Simulation summary

Formula & Space group & Method & Unit cell volume (Z = 1) [Å³] \\
\hline
SnZrBa$_2$O$_6$ & P4/mmm & AM05 & 143.9 \\